Calculated properties

We ran HSE06 on ordered In0.8Al0.2P0.2Sb0.8 (space group R3m, no. 160) (same cell size and shape as Ga4AlPSb4) (remark: doubtful) and found that its theoretical minimum vertical band gap is 0.287 eV.

When Ag3Ga2AlSe6 (space group I-4, no. 82) is calculated with r2SCAN, the effective e33 along the optimum direction is 0.23 C/m2, the max. longitudinal piezo coefficient d is 5.4 pC/N, the maximum shear piezoelectric coefficient d is 13.5 pC/N, the absolute value of the hydrostatic piezoelectric charge coefficient is 0.0 pC/N, the max. longitudinal piezo voltage constant g is 60.9 mV m/N and the square of the maximum thickness-mode electromechanical coupling factor is 0.6 %.

We ran r²SCAN+rVV10 on Ta2NiS4 (space group P-3m1, no. 164) and found that its average volume per atom is 16.5 Å3/atom.

When Zr2GeSiTe2 (space group P-4m2) is calculated with r2SCAN, the ρ (I ∥ a) at room temperature is 13 μΩ cm and the electrical resistivity along the c axis at room temperature is 150 μΩ cm.

We ran r2SCAN on Hf2O(AsO4)2 (space group C2/m) and found that its average net Bader charge per Hf atom is 2.80 e, its average net Bader charge per As atom is 2.92 e and its average net Bader charge per O atom is -1.27 e.

When Sr3In(BO3)3 (space group R-3, no. 148) is calculated with r2SCAN, the in-plane (ab) electron effective mass is 0.66 m_e and the effective mass of electrons along the crystallographic c axis is 0.55 m_e.

We ran LDA on ordered In0.25Ga0.75Sb0.75As0.25 (space group Cm, no. 8) and found that its N(E) within ~0.2 eV of EF is 0.035 states/eV per atom.

We ran r2SCAN on Mg3N2 (space group Pbcn) (temperature: 300) and found that its highest principal lattice thermal conductivity (LTC) at room temperature from an r2SCAN phonon BTE calculation is 10.68 W/(m K), its direction-averaged phonon thermal conductivity of the isotopically pure crystal at room temperature from the Boltzmann transport equation with r2SCAN is 10.66 W/(m K), its four-phonon contribution to the total scattering rate of heat-carrying phonons at room temperature (BTE, r2SCAN) is 2.7 %, its phonon mean free path at 50% cumulative lattice thermal conductivity at room temperature (BTE, r2SCAN) is 33.7 nm, its lattice thermal conductivity κa at room temperature from r2SCAN BTE calculations is 9.88 W/(m K) and its κph(300 K) parallel to b from the Peierls–Boltzmann equation at the r²SCAN level is 10.68 W/(m K).

We ran DD-RSH-CAM on C substituting for N (C_N) in Ca4MgSi2N6 (space group Fddd, no. 70) (Wyckoff position 16f (0.12, 0.49, 0.12)) and found that its charge-state transition level (1+/0) referenced to the VBM is 0.29 eV, its charge-state transition level (1+/0) under the CBM is 3.95 eV, its charge-state transition level (0/1-) referenced to the VBM is 1.73 eV and its charge-state transition level (0/1-) under the CBM is 2.51 eV.

We ran r2SCAN on Yb2CdPb (space group Fm-3m, no. 225) and found that its 450 nm reflectance is 62 %, its 550 nm reflectance is 54 %, its 633 nm reflectance is 56 % and its 650 nm reflectance is 58 %.

We ran PET-OMAD-S (machine-learned potential) on a (100) slab of CaZrP (space group P4/nmm, no. 129) (18.5 Å thin film) and found that its surface energy is 1.15 J/m2.

We ran r2SCAN on Ca2Ag3F8 (space group C2/m, no. 12) and found that its maximum ρλ over the transport axes is 130 ×10⁻¹⁶ Ω m² and its charge-current spin polarization Pj is -100 %.

We ran PBEsol on Zn2HfSiO6 (space group R3) and found that its effective mass of electrons is 0.36 m_e.

We ran r2SCAN on Ti3Cu2Al (space group P4/mmm, no. 123) and found that its total magnetic moment per atom is 0.14 μ_B/atom.

We ran r2SCAN on a (100) slab of Mg3SbN (space group Pm-3m, no. 221) and found that its surface energy is 1.03 J/m2.

When Mn(HSO4)2·H2O (space group P21/c) is calculated with r²SCAN+U+rVV10, the electron effective mass me* at 2° from c is 0.54 m_e and the effective mass of electrons in the plane perpendicular to that direction is 0.52 m_e.

When ordered Sc2Al0.25In0.75Se (space group R-3m, no. 166) is calculated with PBEsol, the average volume per atom is 21.4 Å3/atom.

We ran PBEsol on ordered Ba0.5Sr0.5 (space group P-3m1, no. 164) and found that its theoretical Eg is 0.00 eV.

When Ag3TaTe4 (space group P-43m, no. 215) is calculated with r²SCAN+rVV10 and r²SCAN (remark: signs depend on the cell's orientation), the piezoelectric modulus e14 is -0.11 C/m2.

When BaCaPbBi (space group Pmmm, no. 47) is calculated with rev-vdW-DF2, the N(E) within ~0.2 eV of EF is 0.539 states/eV per atom and the ⟨vF⟩ is 7.406 10⁵ m/s.

We ran r2SCAN on BaPdGaAl (space group R3m, no. 160) and found that its plasma frequency is 4.56 eV, its RMS Fermi velocity is 5.71 ×10⁵ m/s, its ρ·λ is 15.5 ×10⁻¹⁶ Ω m², its minimum plasma frequency is 2.57 eV, its ωp,max is 5.28 eV and its resistivity–mean free path product along the best axis is 12.4 ×10⁻¹⁶ Ω m².

When Cu2Cr3VS8 (space group R-3m, no. 166) is calculated with r2SCAN, the average volume per atom is 17.1 Å3/atom.

We ran HSEsol on Be2ZnCdTe4 (space group Pc) and found that its lowest optical-branch frequency at the BZ center (negative for an imaginary mode) is 43.73 cm-1.

When NiIn2Se4 (space group P1) (at 300 K) is calculated with r²SCAN+rVV10, the ω at 50% κph accumulation (100 nm grains) is 39 cm-1 and the ω at 90% κph accumulation (100 nm grains) is 73 cm-1.

We ran r2SCAN on Ca7Au3 (space group Pbca, no. 61) and found that its density of states at the Fermi energy is 0.64 per eV per atom.

We ran r2SCAN on Pt4GaSn (space group P4/mmm, no. 123) and found that its Vzz at the Ga nucleus is -3.36 ×10²¹ V/m², its Ga-site field-gradient asymmetry parameter is 0.00, its Ga quadrupolar coupling magnitude is 13.9 MHz, its highest nuclear quadrupole resonance frequency of gallium is 6.95 MHz, its Vzz at the Sn nucleus is -10.5 ×10²¹ V/m² and its Sn-site field-gradient asymmetry parameter is 0.00.

When Y3Sc2Zn3 (space group Immm, no. 71) is calculated with r2SCAN, the N_4d(EF) of Y in states/(eV·Y atom) is 1.46, the N_3d(EF) of Sc in states/(eV·Sc atom) is 1.57 and the N_3d(EF) of Zn in states/(eV·Zn atom) is 0.024.

When TiRuO4 (space group C2/m, no. 12) is calculated with vdW-DF2 (remark: doubtful: it includes the strain energy of another functional's geometry), the formation energy per atom is -2.21 eV/atom.

When Tl3UPu2Te6 (space group C2/m) is calculated with r²SCAN+rVV10, the shortest U–Te bond length is 3.14 Å, the shortest Pu–Te bond length is 3.15 Å and the shortest Tl–Te bond length is 3.44 Å.

When Ir (111) bonded to LaScO3 (001) is calculated with r²SCAN+rVV10 with HSE06 band edges, the n-type Schottky barrier is 2.92 eV.

When hilgardite-1A (Ca2B5O9Cl·H2O) is calculated with HSE06, the theoretical lowest direct bandgap is 7.07 eV and the theoretical band-gap energy (incl. SOC) is 6.92 eV.

We ran r2SCAN on a (101) slab of Sc3Ni2Si4 (space group Pnma, no. 62) (Ni termination above Si) and found that its WF is 4.35 eV.